Computed values

compound, symmetry, method, result
Nb6MnRh, "Pm-3, #200", r2SCAN, Bader partial charge averaged over Nb sites 0.40 e; Bader partial charge averaged over Mn sites -0.58 e; Bader partial charge averaged over Rh sites -1.81 e
TiV4Mo, P21/m, r2SCAN, Bader partial charge averaged over Ti sites 0.91 e; Bader partial charge averaged over V sites 0.10 e; Bader partial charge averaged over Mo sites -1.32 e
Ag2Mo3Te3O16, "C2, #5", r2SCAN, Bader partial charge averaged over Ag sites 0.79 e; Bader partial charge averaged over Mo sites 2.79 e; Bader partial charge averaged over Te sites 2.47 e; Bader partial charge averaged over O sites -1.09 e
La3Rh2Al4, "C2/m, #12", r2SCAN, Bader partial charge averaged over La sites 1.24 e; Bader partial charge averaged over Rh sites -2.49 e; Bader partial charge averaged over Al sites 0.31 e